{"compound": "rock-salt PbSe", "space_group": "Fm-3m", "system": "Pb 4f core level, reference: lead, in space group 225", "method": "r2SCAN meta-GGA", "binding energy from the valence band top [eV]": 137.33, "binding energy shift [eV]": 0.43, "initial state part of the shift [eV]": -0.27, "screening part of the shift [eV]": 0.70}
{"compound": "Ca3Cu2O5", "space_group": "No. 71", "system": "Ca 2p core level, reference: calcium, in space group 225", "method": "r2SCAN meta-GGA", "binding energy from the valence band top [eV]": 344.69, "binding energy shift [eV]": -1.51, "initial state part of the shift [eV]": -3.63, "screening part of the shift [eV]": 2.13}
{"compound": "LiO3Ta", "space_group": "No. 62", "system": "O 1s core level, reference: IrO2, in space group 136", "method": "r2SCAN meta-GGA", "binding energy from the valence band top [eV]": 528.26, "binding energy shift [eV]": -1.74, "initial state part of the shift [eV]": -3.31, "screening part of the shift [eV]": 1.58}
{"compound": "orthorhombic CaO3Sn", "system": "Ca 2p core level, reference: calcium, in space group 225", "method": "r2SCAN meta-GGA", "binding energy from the valence band top [eV]": 343.71, "binding energy shift [eV]": -2.49, "initial state part of the shift [eV]": -5.09, "screening part of the shift [eV]": 2.60}